Simulation summary

At the r2SCAN level, TiRuSi (Ima2) shows an interband ε_2 at 0.5 eV of 35, an interband ε_2 at 0.75 eV of 28, an interband ε_2 at 1 eV of 25, an interband ε_2 at 1.25 eV of 27, an interband ε_2 at 1.5 eV of 28 and an interband ε_2 at 2 eV of 30.
According to r2SCAN+rVV10 with HSE06 band edges, an As monovacancy in SbAsTeSe2 (#160) (at the allowed chemical potentials that minimize its formation energy) has a defect formation energy E^f for a mid-gap Fermi level of 0.03 eV.